Task: estimate the r2SCAN result for Fe$_{3}$Si (P6$_{3}$/mmc, hexagonal).
Answer: magnetic moment 7.15 μB/formula unit

Task: estimate the r2SCAN result for Pt$_{3}$Cu$_{2}$Ga$_{2}$ (Ibam, orthorhombic).
Answer: magnetic moment 0.00 μB/formula unit

Task: estimate the r²SCAN+rVV10 result for Cs$_{2}$PbCl$_{6}$ (Fm$\bar{3}$m, cubic).
Answer: magnetic moment 0.00 μB/formula unit

Task: estimate the rev-vdW-DF2 result for CsGdHgSe$_{3}$ (Cmcm, orthorhombic) (remark: in its own antiferromagnetic order).
Answer: magnetic moment 0.00 μB/formula unit